MgPt2In4 in R-3m was studied in r²SCAN, where its wavelength of the dip in reflectivity equals 440 nm and its reflectivity at the dip wavelength equals 46 %. Ti2ZnSb3 in P-4m2 was studied in r²SCAN, where its cell parameter a equals 3.826 Å and its unit-cell edge length c equals 8.275 Å. Within r²SCAN, the 119Sn Mössbauer effect in La2YSn2 in P4/mbm is found to have an isomer shift at Sn nuclei (CaSnO3 or SnO2 standard) of 1.85 mm/s, a Sn Mössbauer ΔE_Q of -1.32 mm/s, a principal component of the electric field gradient at the tin site of 15.9 ×10²¹ V/m² and an asymmetry parameter of the electric field gradient at Sn of 0.05. Within r²SCAN, MgGa in I41/a is found to have an ε′(633 nm) of -14 and an ε_2 at 633 nm of 43.